First-principles data

DFT (r2SCAN) predicts that LaRhPtP2 (No. 129) has a nearest-neighbour Pt–P distance of 2.41 Å, a nearest-neighbour Rh–P distance of 2.47 Å and a nearest-neighbour La–P distance of 3.21 Å.

DFT (r2SCAN) predicts that V2In (No. 139) has a dNN(V–V) of 2.58 Å and a nearest-neighbour V–In distance of 2.88 Å.

r²SCAN+U gives Sr4CuFe3O12 (No. 229) a nearest-neighbour Fe–O distance of 1.87 Å, a nearest-neighbour Cu–O distance of 1.96 Å and a nearest-neighbour Sr–O distance of 2.71 Å.

DFT (r2SCAN) predicts that Au4In (No. 74) has a dNN(Au–Au) of 2.78 Å and a nearest-neighbour Au–In distance of 2.85 Å.

DFT (r2SCAN) gives VIrB3 (No. 63) a dNN(B–B) of 1.72 Å, a nearest-neighbour Ir–B distance of 2.15 Å and a nearest-neighbour V–B distance of 2.32 Å.

r²SCAN+rVV10 predicts that As2Te3O11 (No. 2) has a nearest-neighbour As–O distance of 1.68 Å and a nearest-neighbour Te–O distance of 1.90 Å.

DFT (r2SCAN) predicts that Ti2Cu3 (No. 63) has a dNN(Cu–Cu) of 2.58 Å and a nearest-neighbour Ti–Cu distance of 2.59 Å.

r²SCAN+rVV10 gives TlAg3VSe4 (P-43m) a nearest-neighbour V–Se distance of 2.39 Å, a nearest-neighbour Ag–Se distance of 2.64 Å and a nearest-neighbour Tl–Se distance of 3.07 Å.

DFT (r2SCAN) predicts that Ba2Au3AlGe4 (No. 115) has a nearest-neighbour Au–Ge distance of 2.65 Å, a nearest-neighbour Al–Ge distance of 2.70 Å and a nearest-neighbour Ba–Ge distance of 3.47 Å.

DFT (r2SCAN) gives La15In4Al (No. 123) a nearest-neighbour La–Al distance of 3.52 Å, a dNN(La–La) of 3.52 Å and a nearest-neighbour La–In distance of 3.58 Å.

r²SCAN+rVV10 predicts that C10H8Cu3I3N2S (No. 2) has a nearest-neighbour H–C distance of 1.08 Å, a nearest-neighbour N–C distance of 1.34 Å, a dNN(C–C) of 1.36 Å, a nearest-neighbour C–S distance of 1.74 Å, a nearest-neighbour N–Cu distance of 2.02 Å and a nearest-neighbour Cu–S distance of 2.27 Å.

r²SCAN+rVV10 predicts that RbTl3U2S6 (No. 12) has a nearest-neighbour U–S distance of 2.51 Å, a nearest-neighbour Tl–S distance of 2.96 Å and a nearest-neighbour Rb–S distance of 3.17 Å.

DFT (r2SCAN) predicts that CoNi3Rh2 (C2/m) has a dNN(Ni–Ni) of 2.51 Å, a nearest-neighbour Co–Rh distance of 2.53 Å and a nearest-neighbour Ni–Rh distance of 2.53 Å.

DFT (r2SCAN) predicts that Co2ZnGe (P4/mmm) has a nearest-neighbour Co–Ge distance of 2.47 Å and a nearest-neighbour Co–Zn distance of 2.47 Å.

DFT (r2SCAN) predicts that Y3Pd4 (No. 148) has a nearest-neighbour Y–Pd distance of 2.85 Å and a dNN(Pd–Pd) of 2.86 Å.

DFT (r2SCAN) predicts that Co2Zn2Ge (No. 127) has a nearest-neighbour Co–Ge distance of 2.25 Å and a nearest-neighbour Co–Zn distance of 2.55 Å.

r²SCAN+U predicts that AgFeCr2O8 (No. 164) has a nearest-neighbour Cr–O distance of 1.58 Å, a nearest-neighbour Fe–O distance of 1.99 Å and a nearest-neighbour Ag–O distance of 2.51 Å.

r²SCAN+U+rVV10 predicts that VCl2F (No. 12) has a nearest-neighbour V–F distance of 1.93 Å and a nearest-neighbour V–Cl distance of 2.35 Å.

r²SCAN+rVV10 predicts that C7H7NO (No. 14) has a nearest-neighbour C–H distance of 1.08 Å, a nearest-neighbour C–O distance of 1.21 Å, a dNN(C–C) of 1.37 Å and a nearest-neighbour C–N distance of 1.38 Å.

DFT (r2SCAN) predicts that Na2PdNpO6 (No. 148) has a nearest-neighbour Pd–O distance of 1.99 Å, a nearest-neighbour Np–O distance of 2.04 Å and a nearest-neighbour Na–O distance of 2.35 Å.

r²SCAN+rVV10 gives SrPd2Bi (No. 59) a nearest-neighbour Pd–Bi distance of 2.80 Å and a nearest-neighbour Sr–Pd distance of 3.03 Å.

DFT (r2SCAN) predicts that Fe2AuAl3 (P4/mmm) has a nearest-neighbour Fe–Al distance of 2.46 Å and a nearest-neighbour Au–Al distance of 2.76 Å.

r²SCAN+rVV10 predicts that La4SnAsSe2 (No. 10) has a nearest-neighbour La–As distance of 3.08 Å, a nearest-neighbour La–Se distance of 3.10 Å and a nearest-neighbour La–Sn distance of 3.14 Å.

r²SCAN+rVV10 predicts that C4H12Si (Pnma) has a nearest-neighbour C–H distance of 1.09 Å and a nearest-neighbour Si–C distance of 1.87 Å.